We ran r²SCAN on trigonal ordered Mg₁.₂₅Hg₀.₇₅F₃ [P3̄1m, no. 162] and found that its net magnetic moment μ is 0.00 μ_B/atom.

When tetragonal MgCd(SCN)₄ [I4̄, no. 82] is calculated with r²SCAN, the net magnetic moment μ is 0.00 μ_B/atom.

We ran HSE on Na2CO3 [C2/m] and found that its net magnetic moment μ is 0.00 μ_B/atom.

We ran r²SCAN+rVV10 on orthorhombic NaSnCl₃ [Imm2, no. 44] and found that its net magnetic moment μ is 0.00 μ_B/atom.

We ran r²SCAN on tetragonal BaAuPb₂Bi [I4mm, no. 107] and found that its net magnetic moment μ is 0.00 μ_B/atom.

We ran GGA-PBE on orthorhombic BaAu₄ [Cmcm, no. 63] and found that its net magnetic moment μ is 0.00 μ_B/atom.

We ran r²SCAN on cubic MgTiIr₂ [Fm3̄m, no. 225] and found that its net magnetic moment μ is 0.00 μ_B/atom.

We ran r²SCAN+rVV10 on cinnabar-type HgSe [P3₂21, no. 154] and found that its net magnetic moment μ is 0.00 μ_B/atom.

When tetragonal Tl₂ZnSiTe₄ [I4̄2m, no. 121] is calculated with r²SCAN, the net magnetic moment μ is 0.00 μ_B/atom.

When trigonal CaY₅P₄ [P3̄m1, no. 164] is calculated with r²SCAN (remark: the magnetic order is undecided), the net magnetic moment μ is 0.00 μ_B/atom.

We ran r²SCAN on orthorhombic NaBF₄ [Pnma, no. 62] and found that its net magnetic moment μ is 0.00 μ_B/atom.

When rhombohedral TlLuSe₂ [R3̄m, no. 166] is calculated with HSE06+D3, the net magnetic moment μ is 0.00 μ_B/atom.

We ran r²SCAN+rVV10 on orthorhombic K₂NaOI [Cmcm, no. 63] and found that its net magnetic moment μ is 0.00 μ_B/atom.

When rhombohedral LuYBi₂ [R3̄m, no. 166] is calculated with r²SCAN+rVV10, the net magnetic moment μ is 0.00 μ_B/atom.

When trigonal CuTiSe₂ [P3m1, no. 156] is calculated with r²SCAN (remark: the magnetic order is undecided), the net magnetic moment μ is 0.25 μ_B/atom.

We ran r²SCAN+rVV10 on rhombohedral InSb₂Se₄Br [R3m, no. 160] and found that its net magnetic moment μ is 0.00 μ_B/atom.

When orthorhombic ScRh₃Zn₄ [Cmcm, no. 63] is calculated with r²SCAN, the net magnetic moment μ is 0.00 μ_B/atom.

When tetragonal PbVO₃ [I4₁md, no. 109] is calculated with r²SCAN+rVV10, the net magnetic moment μ is 0.10 μ_B/atom.

When Cd2BeO3 [Cmc21] is calculated with HSE, the net magnetic moment μ is 0.00 μ_B/atom.

We ran r²SCAN on tetragonal Co₅Au [P4/nmm, no. 129] (remark: the magnetic order is undecided) and found that its net magnetic moment μ is 1.61 μ_B/atom.

We ran r²SCAN+rVV10 on Y2SnTe [P4/mmm] and found that its net magnetic moment μ is 0.00 μ_B/atom.

We ran GGA-PBE on PbI2 [P-62c] and found that its net magnetic moment μ is 0.00 μ_B/atom.

We ran r²SCAN+rVV10 on orthorhombic CsLi₂Br₃ [Immm, no. 71] and found that its net magnetic moment μ is 0.00 μ_B/atom.

When monoclinic Cs₂Tl₅SbF₁₀ [Cm, no. 8] is calculated with r²SCAN+rVV10, the net magnetic moment μ is 0.00 μ_B/atom.